NbSb$_2$(20-1) [C2/m] on Ir$_4$Si$_5$(001) [P2$_1$/m] / r2SCAN+rVV10 / work of separation: 1.66 J/m² / shortest distance across: 2.49 Å / contact potential: 0.60 eV
Ba$_8$IrF$_2$ in C2/m, #12 / r2SCAN+rVV10 / elastic constant (C44): 7.3 GPa / elastic constant (C55): 5.9 GPa / elastic constant (C66): 7.9 GPa / elastic constant (C15): 0.5 GPa / elastic constant (C25): -0.7 GPa / elastic constant (C35): 1.1 GPa
SrSn3Te3Se in Amm2 / DFT (PBEsol) / lowest optical phonon at the zone centre (negative if imaginary): -53.30 cm⁻¹
La$_6$Pt$_{13}$In$_4$ in Im-3m, #229 / DFT (r2SCAN) / interband ε2 (0.5 eV): 50 / interband ε2 (0.75 eV): 43 / interband ε2 (1 eV): 52 / interband ε2 (1.25 eV): 34 / interband ε2 (1.5 eV): 22 / interband ε2 (2 eV): 17